## Sc2O3 [R-3c]
GGA-PBEsol results
unit cell volume (hexagonal axes): 345.2 Å³
number of formula units Z: 6

## Hg3STeSe [Cc, no. 9]
BEEF-vdW results
cell volume V: 779.1 Å³
number of atoms in the cell: 24